{"formula": "fcc metallic silver", "case": "under 10 GPa", "xc": "PBE", "D(E) averaged from about 0.2 eV below to about 0.2 eV above E_F [states/eV per atom]": 0.248, "average Fermi velocity [10⁵ m/s]": 14.68}